Computed values

V12Al3C8 (space group P63/mcm) by r2SCAN meta-GGA → colour CIELAB (L*) 77, colour CIELAB (a*) 0.00, colour CIELAB (b*) 4, colour CIELAB (C*) 4
Mg6RuTe2 (space group P-62m) by r2SCAN meta-GGA → colour CIELAB (L*) 73, colour CIELAB (a*) -1, colour CIELAB (b*) 0.00, colour CIELAB (C*) 1
Sr2Ga2Sn3 (space group Cmcm) by r2SCAN meta-GGA → colour CIELAB (L*) 79, colour CIELAB (a*) 0.00, colour CIELAB (b*) 2, colour CIELAB (C*) 2
CaYRh4 (space group F-43m) by r2SCAN meta-GGA → colour CIELAB (L*) 85, colour CIELAB (a*) 3, colour CIELAB (b*) 9, colour CIELAB (C*) 9
Ca2ZnAl2 (space group Immm) by r2SCAN meta-GGA → colour CIELAB (L*) 83, colour CIELAB (a*) 0.00, colour CIELAB (b*) 4, colour CIELAB (C*) 4
In4GeSb2Po (space group I-42m) by r²SCAN+rVV10 → colour CIELAB (L*) 69, colour CIELAB (a*) 1, colour CIELAB (b*) 2, colour CIELAB (C*) 3
AuZn8Ga2 (space group C2/m) by r2SCAN meta-GGA → colour CIELAB (L*) 90, colour CIELAB (a*) 0.00, colour CIELAB (b*) -2, colour CIELAB (C*) 2
SrPt3ZnB (space group P6/mmm) by r2SCAN meta-GGA → colour CIELAB (L*) 79, colour CIELAB (a*) 4, colour CIELAB (b*) 2, colour CIELAB (C*) 5
Ta5Ru6Ga (space group Immm) by r2SCAN meta-GGA → colour CIELAB (L*) 79, colour CIELAB (a*) 0.00, colour CIELAB (b*) 1, colour CIELAB (C*) 1
CoInGa2 (space group Cmcm) by r2SCAN meta-GGA → colour CIELAB (L*) 80, colour CIELAB (a*) 0.00, colour CIELAB (b*) -1, colour CIELAB (C*) 1
ScPd5Se (space group P4/mmm) by r2SCAN meta-GGA → colour CIELAB (L*) 79, colour CIELAB (a*) 4, colour CIELAB (b*) 4, colour CIELAB (C*) 5
SrZn2GeSi (space group I4mm) by r2SCAN meta-GGA → colour CIELAB (L*) 76, colour CIELAB (a*) 3, colour CIELAB (b*) -5, colour CIELAB (C*) 6
Y2Rh3Al (space group R-3m) by r2SCAN meta-GGA → colour CIELAB (L*) 80, colour CIELAB (a*) 0.00, colour CIELAB (b*) -2, colour CIELAB (C*) 2
AuGe5Se4 (space group I4/mmm) by r2SCAN meta-GGA → colour CIELAB (L*) 88, colour CIELAB (a*) -2, colour CIELAB (b*) 3, colour CIELAB (C*) 3
VCrB (space group Pnma) by r2SCAN meta-GGA → colour CIELAB (L*) 79, colour CIELAB (a*) 2, colour CIELAB (b*) 0.00, colour CIELAB (C*) 2
NiInGa4 (space group P2_1/m) by r2SCAN meta-GGA → colour CIELAB (L*) 88, colour CIELAB (a*) 1, colour CIELAB (b*) 2, colour CIELAB (C*) 2